{"formula": "NaAlSe2", "sg": "R-3m", "xc": "r²SCAN", "unit cell volume (hexagonal axes, Z = 3) [Å³]": 250.7}
{"formula": "zinc-blende SiGe", "sg": "F-43m", "xc": "r²SCAN", "unit cell volume [Å³]": 170.5, "number of formula units Z": 4}
{"formula": "orthorhombic intermetallic ZrCoSn", "sg": "No. 62", "xc": "r²SCAN", "volume of the conventional unit cell (Z = 4) [Å³]": 214.0}
{"formula": "Sn3BiSbSe6", "sg": "P312", "xc": "PBEsol", "cell volume V [Å³]": 310.8, "number of atoms in the cell": 11}
{"formula": "cubic intermetallic NbV4Co", "sg": "No. 216", "xc": "r2SCAN+rVV10", "volume of the conventional unit cell (24 atoms) [Å³]": 334.5}
{"formula": "AcScTeO6", "sg": "P312", "xc": "PBEsol", "volume of the unit cell (Z = 1) [Å³]": 131.6}
{"formula": "tetragonal magnesium copper phosphide (MgCuP)", "sg": "No. 129", "xc": "MS2", "volume of the unit cell (Z = 2) [Å³]": 88.19}
{"formula": "tetragonal intermetallic TiNi4In3", "sg": "No. 139", "xc": "PBEsol", "unit cell volume (16 atoms) [Å³]": 229.2}
{"formula": "tetragonal intermetallic Mo2RuCu", "sg": "No. 99", "xc": "PET-OMAD-S (machine-learned potential)", "unit cell volume [Å³]": 55.78, "number of formula units Z": 1}
{"formula": "cubic PaO2H", "sg": "No. 225", "xc": "r²SCAN", "cell volume V [Å³]": 157.8, "number of atoms in the cell": 16}
{"formula": "hexagonal gold rhodium oxide (AuRhO2)", "sg": "No. 194", "xc": "PBEsol", "unit cell volume (Z = 2) [Å³]": 99.98, "volume per atom [Å³]": 12.50}
{"formula": "rhombohedral aluminum selenide (Al2Se3)", "sg": "No. 166", "xc": "r2SCAN+rVV10", "cell volume (hexagonal axes, 15 atoms) [Å³]": 323.4, "volume per atom [Å³]": 21.56}
{"formula": "CuZr", "sg": "Pm-3m", "xc": "PBEsol", "conventional cell volume [Å³]": 33.54, "number of atoms in the cell": 2}
{"formula": "monoclinic Sn2Ge2S2TeSe", "sg": "No. 6", "xc": "LDA", "volume of the unit cell [Å³]": 189.6, "number of formula units Z": 1}
{"formula": "monoclinic hafnium titanium selenide (Hf3TiSe8)", "sg": "No. 12", "xc": "PBEsol", "cell volume [Å³]": 560.8, "number of formula units Z": 2, "volume per atom [Å³]": 23.37}
{"formula": "monoclinic LaYH2I4", "sg": "No. 12", "xc": "r2SCAN+D3(BJ)", "unit cell volume [Å³]": 907.7, "number of atoms in the cell": 32}
{"formula": "HfZr7Si10Se2", "sg": "Amm2", "xc": "r²SCAN", "unit cell volume [Å³]": 704.0, "number of formula units Z": 2}
{"formula": "GdFeO3 perovskite", "xc": "r2SCAN+U", "volume of the conventional unit cell [Å³]": 230.8, "number of atoms in the cell": 20, "volume per atom [Å³]": 11.54}
{"formula": "Mg4Ir5Ga3", "sg": "I-4m2", "xc": "r²SCAN", "unit cell volume [Å³]": 349.2, "number of atoms in the cell": 24, "volume per atom [Å³]": 14.55}
{"formula": "monoclinic intermetallic Zr2CuPdAl2", "sg": "No. 12", "xc": "r²SCAN", "unit cell volume [Å³]": 200.7, "number of formula units Z": 2}
{"formula": "cubic intermetallic CrMn2Sn", "sg": "No. 225", "xc": "PET-OMat-S (machine-learned potential)", "cell volume V [Å³]": 223.2, "number of formula units Z": 4, "volume per atom [Å³]": 13.95}
{"formula": "tetragonal Cd2SPo", "sg": "No. 122", "xc": "rVV10", "conventional cell volume (16 atoms) [Å³]": 517.5}
{"formula": "BaZrO3", "sg": "I4/mcm", "xc": "r²SCAN", "unit cell volume [Å³]": 297.5, "number of formula units Z": 4, "volume per atom [Å³]": 14.88}
{"formula": "cubic CsRbNaScF6", "sg": "No. 216", "xc": "PBEsol", "cell volume V (Z = 4) [Å³]": 656.4, "volume per atom [Å³]": 16.41}
{"formula": "hexagonal Ga2CS", "sg": "No. 194", "xc": "PET-OMat-S (machine-learned potential)", "unit cell volume [Å³]": 108.0, "number of formula units Z": 2}
{"formula": "orthorhombic La4Ti2N4Te3S", "sg": "No. 38", "xc": "PBEsol", "unit cell volume [Å³]": 558.4, "number of atoms in the cell": 28}
{"formula": "trigonal magnesium tantalum oxide (Mg4Ta2O9)", "sg": "No. 158", "xc": "MACE-MPA-0 (machine-learned potential)", "volume of the unit cell (30 atoms) [Å³]": 336.0}
{"formula": "kalininite (ZnCr2S4)", "xc": "vdW-DF2", "cell volume V [Å³]": 1085, "number of formula units Z": 8, "volume per atom [Å³]": 19.37}
{"formula": "orthorhombic Ti2PtSiGe", "sg": "No. 65", "xc": "PET-OMat-S (machine-learned potential)", "conventional cell volume (Z = 4) [Å³]": 308.9}
{"formula": "triclinic intermetallic Ag3Zn2Ga3", "sg": "No. 2", "xc": "r²SCAN", "volume of the conventional unit cell [Å³]": 133.4, "number of formula units Z": 1, "volume per atom [Å³]": 16.68}
{"formula": "IrPt3Rh4", "sg": "R-3m", "xc": "optB88-vdW", "unit cell volume (hexagonal axes) [Å³]": 355.6, "number of formula units Z": 3}
{"formula": "monoclinic lithium tin sulfide (Li2SnS3)", "sg": "No. 15", "xc": "r²SCAN", "unit cell volume [Å³]": 876.0, "number of formula units Z": 8}